SnCa6O8 [Fm-3m], P incorporated on the Sn sublattice; the study of a defect in HSE06 (with r²SCAN's lattice and size correction); HSE06 donor ionization energy: 0.61 eV; HSE06 defect acceptor level above the VBM: 4.34 eV; deepest defect transition level measured from the nearer of the VBM and CBM (HSE06): 0.61 eV